First-principles data

* SbNSe (P21/c): r2SCAN+rVV10 electron mass parallel to the b-axis 0.31 m_0, electron mass 2° off the ab-plane normal 1.5 m_0, conduction-band effective mass at 2° from the a axis 13 m_0
* TeSe (Pmmn): r2SCAN+rVV10 Fermi-level DOS including spin-orbit effects 0.15 per eV per atom